crystal, space group, functional, result
Hf3PtS2Se6, P2/m, HSE06+D3, calculated electronic band gap 0.9 eV
C16H14N2OS2, "C2, no. 5", r2SCAN+rVV10, atomic volume 11 Å³/atom
Sr3Mn2GaO9 (strontium manganese gallium oxide), "P-3m1, no. 164", r²SCAN, asymptotic Curie temperature -51 K
TaNiPt14 intermetallic, "P4/mmm, no. 123", r²SCAN, atomic volume 15 Å³/atom